{"compound": "ZrNbGe", "space_group": "No. 139", "method": "PBEsol", "net magnetisation per formula unit [μ_B]": 0.00}
{"compound": "NaCo2MnO6", "space_group": "Cm", "method": "r²SCAN+U", "total magnetic moment [μB per formula unit]": 0.00}
{"compound": "Y2Bi2As2Se3", "space_group": "P-3m1", "method": "r²SCAN+D4", "magnetic moment [μB per formula unit]": 0.00}
{"compound": "CsCuMgTe3", "space_group": "Cmcm", "method": "optB86b-vdW", "total magnetic moment [μB per formula unit]": 0.00}
{"compound": "La₂Mn₃Ge₅", "space_group": "No. 72", "method": "PBE", "remark": "other calculations of this phase find no net moment", "total spin moment per formula unit [μB]": 1.77}
{"compound": "Mg₄Mn₂As₂Te₃", "space_group": "No. 166", "method": "r²SCAN+rVV10", "net moment per formula unit [μB]": 0.00}
{"compound": "W₄Fe₅Ge", "space_group": "No. 123", "method": "r2SCAN", "remark": "another spin order may be lower", "net magnetic moment [μB per formula unit]": 8.62}
{"compound": "Hf₂VS₅Te", "space_group": "No. 156", "method": "r²SCAN+rVV10", "remark": "another spin order may be lower", "net magnetisation per formula unit [μ_B]": 1.16}
{"compound": "Ba₂MgCoV₂F₁₄", "space_group": "No. 15", "method": "r²SCAN+U", "remark": "the magnetic order is undecided", "net magnetisation per formula unit [μ_B]": 0.00}
{"compound": "Li₃In₃Ge₂", "space_group": "No. 193", "method": "r2SCAN", "net magnetic moment [μB/formula unit]": 0.00}
{"compound": "Rb₂MnBr₄", "space_group": "No. 139", "method": "DD-r²SCANH", "remark": "not the ground state", "total magnetic moment [μB per formula unit]": 5.00}
{"compound": "Zn₃OF₄", "space_group": "No. 115", "method": "r²SCAN+rVV10", "total magnetic moment [μB per formula unit]": 0.00}
{"compound": "MnNbAl", "space_group": "No. 194", "method": "HSEsol", "remark": "another spin order may be lower", "total magnetic moment [μB per formula unit]": 2.71}
{"compound": "PbHf₂O₅", "space_group": "No. 2", "method": "r2SCAN", "total spin moment per formula unit [μB]": 0.00}
{"compound": "ThNpO₂Se₂", "space_group": "No. 74", "method": "PBEsol", "remark": "another spin order may be lower", "total spin moment [μB/formula unit]": 3.0}
{"compound": "CsHgTeF", "space_group": "No. 36", "method": "r²SCAN+rVV10", "total magnetic moment [μB per formula unit]": 0.00}
{"compound": "KTcAuH₉", "space_group": "No. 44", "method": "r2SCAN", "net magnetisation per formula unit [μ_B]": 0.00}
{"compound": "Y₄Ir₂Cl", "space_group": "No. 166", "method": "r²SCAN+D4", "remark": "the magnetic order is undecided", "magnetic moment [μB per formula unit]": 0.58}
{"compound": "NdY3S6", "space_group": "P21/m", "method": "PBEsol+SOC", "remark": "other calculations of this phase find no net moment", "total spin moment [μB per formula unit]": 2.98}
{"compound": "Ca2Sb2O7", "space_group": "Imma", "method": "r2SCAN", "total spin moment [μB per formula unit]": 0.00}
{"compound": "LiCaGe2", "space_group": "Pnma", "method": "PBEsol", "net moment [μB/formula unit]": 0.00}
{"compound": "MnSn2", "space_group": "I4/mcm", "method": "optB88-vdW", "remark": "in its own antiferromagnetic order", "total spin moment per formula unit [μB]": 0.00}
{"compound": "Mn₃Co₃B₂C", "space_group": "No. 189", "method": "r2SCAN", "total magnetic moment per formula unit [μB]": 12.75}
{"compound": "ZnVN2", "space_group": "Pna21", "method": "r²SCANh", "magnetic moment per formula unit [μB]": 1.0}
{"compound": "RuIr₂Co", "space_group": "No. 123", "method": "HSE06", "remark": "doubtful", "total magnetic moment per formula unit [μB]": 2.18}
{"compound": "CsRb2Cr2F9", "space_group": "P63/mmc", "method": "PBE+U", "net magnetisation per formula unit [μ_B]": 0.00}
{"compound": "Rh₆ZnIn₅", "space_group": "No. 65", "method": "r2SCAN", "net moment [μB/formula unit]": 0.00}
{"compound": "Be₂GaAl₃O₈", "space_group": "No. 14", "method": "r2SCAN", "total spin moment [μB per formula unit]": 0.00}
{"compound": "YRu₂Si₂", "space_group": "No. 139", "method": "r2SCAN", "net moment per formula unit [μB]": 0.00}
{"compound": "TaBe₂", "space_group": "No. 191", "method": "r2SCAN", "magnetic moment [μB/formula unit]": 0.00}
{"compound": "MgVO2", "space_group": "C2/m", "method": "r²SCANh", "magnetic moment per formula unit [μB]": 0.00}
{"compound": "Ag₂RuBr₆", "space_group": "No. 148", "method": "HSE06", "magnetic moment [μB/formula unit]": 2.00}